monoclinic Li$_{2}$Ni$_{19}$O$_{32}$Si$_{6}$ in C2/m, #12 / harmonic phonons (r²SCAN, with PBEsol+U's Born charges) / vibrational entropy at 298 K by r2SCAN: 909 J/(mol K) / highest phonon at Γ without the LO shift by r2SCAN: 929 cm⁻¹ / lowest optical phonon at Γ (negative if imaginary) by r2SCAN: 69 cm⁻¹ / mean phonon frequency by r2SCAN: 404 cm⁻¹ / zero-point energy by r2SCAN: 75.2 meV per atom / lowest phonon among the waves that double the cell (negative if imaginary) by r2SCAN: 37 cm⁻¹
orthorhombic Ge$_{3}$NiY in Cmmm, #65 / r²SCAN, harmonic / vibrational entropy at 298 K by r2SCAN: 167.0 J/(mol K) / highest phonon at Γ without the LO shift by r2SCAN: 310 cm⁻¹ / most imaginary phonon (negative, or 0 if there is none) by r2SCAN: 0 cm⁻¹ / lowest optical phonon at Γ (negative if imaginary) by r2SCAN: 31 cm⁻¹ / mean phonon frequency by r2SCAN: 169 cm⁻¹ / zero-point energy by r2SCAN: 31.4 meV per atom
zinc-blende CoO / harmonic phonons (r²SCAN, with PBEsol+U's Born charges) / vibrational entropy at 298 K by r2SCAN: 45.2 J/(mol K) / harmonic heat capacity at 298 K by r2SCAN: 39.8 J/(mol K) / most imaginary phonon (negative, or 0 if there is none) by r2SCAN: 0 cm⁻¹ / mean phonon frequency by r2SCAN: 316 cm⁻¹ / zero-point energy by r2SCAN: 58.8 meV per atom / top of the phonon spectrum by r2SCAN: 567 cm⁻¹ [measured: CoO (Fm-3m): standard entropy 53 J/(mol K) (298 K), heat capacity 55.23 J/(mol K) (298 K)]
tetragonal Hf$_{3}$Si$_{2}$ in P4/mbm, #127 / r²SCAN, harmonic / vibrational entropy at 298 K by r2SCAN: 150.0 J/(mol K) / highest phonon at Γ without the LO shift by r2SCAN: 418 cm⁻¹ / most imaginary phonon (negative, or 0 if there is none) by r2SCAN: 0 cm⁻¹ / lowest optical phonon at Γ (negative if imaginary) by r2SCAN: 101 cm⁻¹ / mean phonon frequency by r2SCAN: 206 cm⁻¹ / zero-point energy by r2SCAN: 38.3 meV per atom
monoclinic Co$_{6}$Fe in C2/m, #12 / r²SCAN, harmonic / vibrational entropy at 298 K by r2SCAN: 185.5 J/(mol K) / highest phonon at Γ without the LO shift by r2SCAN: 287 cm⁻¹ / most imaginary phonon (negative, or 0 if there is none) by r2SCAN: 0 cm⁻¹ / lowest optical phonon at Γ (negative if imaginary) by r2SCAN: 184 cm⁻¹ / mean phonon frequency by r2SCAN: 212 cm⁻¹ / zero-point energy by r2SCAN: 39.4 meV per atom
CaNi2O4 in P21/m / harmonic phonons (r²SCAN, with PBEsol+U's Born charges) / vibrational entropy at 298 K by r2SCAN: 116.2 J/(mol K) / harmonic heat capacity at 298 K by r2SCAN: 131.6 J/(mol K) / highest phonon at Γ without the LO shift by r2SCAN: 638 cm⁻¹ / most imaginary phonon (negative, or 0 if there is none) by r2SCAN: 0 cm⁻¹ / lowest optical phonon at Γ (negative if imaginary) by r2SCAN: 142 cm⁻¹ / mean phonon frequency by r2SCAN: 374 cm⁻¹
YNi4P2 in P42/mnm / r²SCAN, harmonic / vibrational entropy at 298 K by r2SCAN: 187.6 J/(mol K) / highest phonon at Γ without the LO shift by r2SCAN: 363 cm⁻¹ / most imaginary phonon (negative, or 0 if there is none) by r2SCAN: 0 cm⁻¹ / lowest optical phonon at Γ (negative if imaginary) by r2SCAN: 116 cm⁻¹ / mean phonon frequency by r2SCAN: 219 cm⁻¹ / zero-point energy by r2SCAN: 40.7 meV per atom
orthorhombic AlHf$_{3}$N in Cmcm, #63 / r²SCAN, harmonic / vibrational entropy at 298 K by r2SCAN: 142.5 J/(mol K) / highest phonon at Γ without the LO shift by r2SCAN: 531 cm⁻¹ / most imaginary phonon (negative, or 0 if there is none) by r2SCAN: 0 cm⁻¹ / lowest optical phonon at Γ (negative if imaginary) by r2SCAN: 93 cm⁻¹ / mean phonon frequency by r2SCAN: 235 cm⁻¹ / zero-point energy by r2SCAN: 43.7 meV per atom
K5Au4Cd4 in I4/m / r²SCAN, harmonic / vibrational entropy at 298 K by r2SCAN: 685 J/(mol K) / highest phonon at Γ without the LO shift by r2SCAN: 129 cm⁻¹ / most imaginary phonon (negative, or 0 if there is none) by r2SCAN: 0 cm⁻¹ / lowest optical phonon at Γ (negative if imaginary) by r2SCAN: 23 cm⁻¹ / mean phonon frequency by r2SCAN: 78 cm⁻¹ / zero-point energy by r2SCAN: 14.5 meV per atom
orthorhombic O$_{11}$SrZr$_{5}$ in Cmcm, #63 / r²SCAN, harmonic / vibrational entropy at 298 K by r2SCAN: 345 J/(mol K) / highest phonon at Γ without the LO shift by r2SCAN: 840 cm⁻¹ / most imaginary phonon (negative, or 0 if there is none) by r2SCAN: 0 cm⁻¹ / lowest optical phonon at Γ (negative if imaginary) by r2SCAN: 49 cm⁻¹ / mean phonon frequency by r2SCAN: 343 cm⁻¹ / zero-point energy by r2SCAN: 63.9 meV per atom
C49 HfSi2 in Cmcm / r²SCAN, harmonic / vibrational entropy at 298 K by r2SCAN: 74.7 J/(mol K) / highest phonon at Γ without the LO shift by r2SCAN: 455 cm⁻¹ / most imaginary phonon (negative, or 0 if there is none) by r2SCAN: 0 cm⁻¹ / lowest optical phonon at Γ (negative if imaginary) by r2SCAN: 112 cm⁻¹ / mean phonon frequency by r2SCAN: 246 cm⁻¹ / zero-point energy by r2SCAN: 45.8 meV per atom
monoclinic Cu$_{2}$ScTe$_{3}$ in C2/m, #12 / r²SCAN, harmonic / vibrational entropy at 298 K by r2SCAN: 240.6 J/(mol K) / highest phonon at Γ without the LO shift by r2SCAN: 241 cm⁻¹ / most imaginary phonon (negative, or 0 if there is none) by r2SCAN: 0 cm⁻¹ / lowest optical phonon at Γ (negative if imaginary) by r2SCAN: 45 cm⁻¹ / mean phonon frequency by r2SCAN: 129 cm⁻¹ / zero-point energy by r2SCAN: 24.0 meV per atom